DFT results

Compound & Symmetry & System & Theory & Remark & Result \\
\hline
Zn$_{3}$Pt$_{12}$V & P4/mmm & - & DFT (r2SCAN) & - & mean Bader effective charge Q$_{B}$ of V 1.45 e; mean Bader effective charge Q$_{B}$ of Pt -0.32 e; mean Bader effective charge Q$_{B}$ of Zn 0.79 e \\
ReVP$_{2}$ & P-3m1 & - & DFT (PBEsol) & - & volume 13.2 Å^3/atom \\
Rb2GeSb2 & Ibam & on the lattice of Rb2SnSb2 & DFT (PBEsol) & - & VRH shear modulus G 6.58 GPa; Young's modulus (Voigt–Reuss–Hill average) 16.46 GPa; polycrystalline Poisson's ratio ν (Hill average) 0.251; longitudinal wave speed c$_{L}$ in a polycrystal 2.276 km/s; aggregate shear-wave velocity V$_{S}$ 1.312 km/s \\
Na4MoO2N2 & P-1 & - & DFT (r2SCAN) & - & K$_{0}$ 54 GPa \\
CaGe & Cmcm & - & derived from r2SCAN and from the RPA on formation and cohesion (on r2SCAN's orbitals) & - & RPA correction to the DFT formation energy 0.11 eV/atom \\
AuLi$_{3}$ & Fm-3m & - & MACE-MPA-0 (machine-learned potential) & - & E$_{form}$ -0.40 eV/atom \\
Ge2BiGaTe5 & R3m & neutral Bi vacancy, 36-atom cell & TM & doubtful & near-Fermi-level density of states (DOS, window half-width ≈ 0.4 eV) 0.448 states/eV per atom \\
AuLi$_{10}$N$_{3}$ & P-6m2 & - & DFT (r2SCAN) & - & conduction-band density-of-states effective mass 0.31 m0; effective DOS N$_{c}$ (T = 300 K) 4.3e+18 per cm³; energy distance from the lowest conduction band to the next 1.18 eV; valence-band hole effective mass 1.6 m0; valence-band density-of-states effective mass 4.0 m0; valence-band effective DOS at 300 K 2e+20 per cm³ \\
VCu$_{3}$Te$_{3}$Se & R3m & - & DFT (r2SCAN) & - & frequency of the highest polar LO mode 331 1/cm \\
SnAuAg$_{3}$ & Cm & - & DFT (PBEsol) & - & ρ 11.88 g/cm^3; mean NN distance 2.865 Å; average bond length from Ag to its 12 closest atoms 2.934 Å; average bond length from Au to its 12 closest atoms 2.934 Å \\
Ba2PbWO6 & C2/m & - & DFT (r2SCAN) & - & distance to the convex hull 62 meV atom⁻¹; cohesive energy E$_{c}$ 5.74 eV/atom; ρ 7.83 g/cm^3; heat of formation with spin-orbit effects included -2.511 eV/atom \\
ordered In$_{0.25}$Ga$_{0.75}$N & P3m1 & holes & r2SCAN with spin–orbit coupling & The undoped crystal's own electrons and holes change the coefficient by 10 μV/K or more up to 10¹⁸ per cm³ at 900 K, and the second set's often at heavier doping and lower temperature too. Those values hang on the gap, and on giving electrons and holes the same relaxation time. r2SCAN usually makes a gap too narrow. HSE06 gives these bands a gap of 1.85 eV & Seebeck coefficient at 900 K and a carrier concentration of 1e+18 cm⁻³ 660 μV/K; Seebeck coefficient at 900 K and a carrier concentration of 1e+19 cm⁻³ 525 μV/K; Seebeck coefficient at 900 K and a carrier concentration of 1e+20 cm⁻³ 327 μV/K; Seebeck coefficient at 900 K and a carrier concentration of 1e+21 cm⁻³ 131 μV/K \\
Al$_{4}$Ag$_{6}$Ca & P-6m2 & - & DFT (r2SCAN) & - & interband imaginary permittivity ε″ at 3 eV 7.7; interband imaginary permittivity ε″ at 5 eV 4.4 \\
In$_{2}$S$_{3}$ (001) (I4$_{1}$/amd) on BaSe$_{3}$ (001) (P-42$_{1}$m) & - & - & r2SCAN+rVV10 & - & work of separation (WoS) 0.32 J m-2; shortest nearest-neighbor distance across the interface 2.88 Å; interface dipole potential step ΔV 0.64 eV \\
Ag$_{5}$PdSc$_{6}$ & Cmmm & - & DFT (r2SCAN) & - & reflectance dip wavelength 520 nm; reflectivity at the dip wavelength 29 % \\
Mn$_{2}$PbF$_{6}$ & Pmn2$_{1}$ & - & r2SCAN+U & - & net magnetization μ_0M due to spin canting 2.4 mT \\